Q: What does r2SCAN give for SrAu10Ge2 (Fmmm)?
A: The intensity reflection coefficient at 450 nm is 58 %, the intensity reflection coefficient at 550 nm is 70 %, the intensity reflection coefficient at 633 nm is 72 % and the intensity reflection coefficient at 650 nm is 73 %.

Task: estimate the r2SCAN result for AlInNi2Co2Mn2 (P-4m2).
Answer: intensity reflection coefficient at 450 nm 40 %, intensity reflection coefficient at 550 nm 52 %, intensity reflection coefficient at 633 nm 55 % and intensity reflection coefficient at 650 nm 54 %

Q: What does r2SCAN+rVV10 give for InLa5Te4 (I4/m)?
A: The intensity reflection coefficient at 450 nm is 21 %, the intensity reflection coefficient at 550 nm is 32 %, the intensity reflection coefficient at 633 nm is 37 % and the intensity reflection coefficient at 650 nm is 38 %.

Task: estimate the r2SCAN result for W3Ta5 (P4/mmm).
Answer: intensity reflection coefficient at 450 nm 50 %, intensity reflection coefficient at 550 nm 52 %, intensity reflection coefficient at 633 nm 52 % and intensity reflection coefficient at 650 nm 52 %

Task: estimate the r2SCAN result for Ga2Zr2Sc (P4/mbm).
Answer: intensity reflection coefficient at 450 nm 40 %, intensity reflection coefficient at 550 nm 42 %, intensity reflection coefficient at 633 nm 52 % and intensity reflection coefficient at 650 nm 54 %

Task: estimate the r2SCAN result for GaIn4Ag2 (C2/m).
Answer: intensity reflection coefficient at 450 nm 80 %, intensity reflection coefficient at 550 nm 82 %, intensity reflection coefficient at 633 nm 82 % and intensity reflection coefficient at 650 nm 82 %

Q: What does r2SCAN give for CaPdPtGe2 (P4/nmm)?
A: The intensity reflection coefficient at 450 nm is 48 %, the intensity reflection coefficient at 550 nm is 65 %, the intensity reflection coefficient at 633 nm is 70 % and the intensity reflection coefficient at 650 nm is 71 %.

Task: estimate the r2SCAN result for ZnCuLaCa (F-43m).
Answer: intensity reflection coefficient at 450 nm 51 %, intensity reflection coefficient at 550 nm 53 %, intensity reflection coefficient at 633 nm 51 % and intensity reflection coefficient at 650 nm 51 %

Task: estimate the r2SCAN result for Y3Ir2 (R-3).
Answer: intensity reflection coefficient at 450 nm 52 %, intensity reflection coefficient at 550 nm 55 %, intensity reflection coefficient at 633 nm 54 % and intensity reflection coefficient at 650 nm 53 %

Task: estimate the r2SCAN+rVV10 result for Bi3Ir (Im-3).
Answer: intensity reflection coefficient at 450 nm 59 %, intensity reflection coefficient at 550 nm 60 %, intensity reflection coefficient at 633 nm 60 % and intensity reflection coefficient at 650 nm 61 %

Q: What does r2SCAN give for LaTiN2 (P4/nmm)?
A: The intensity reflection coefficient at 450 nm is 22 %, the intensity reflection coefficient at 550 nm is 14 %, the intensity reflection coefficient at 633 nm is 45 % and the intensity reflection coefficient at 650 nm is 49 %.

Q: What does r2SCAN+rVV10 give for PtAgTe4 (P2/m)?
A: The intensity reflection coefficient at 450 nm is 67 %, the intensity reflection coefficient at 550 nm is 68 %, the intensity reflection coefficient at 633 nm is 68 % and the intensity reflection coefficient at 650 nm is 69 %.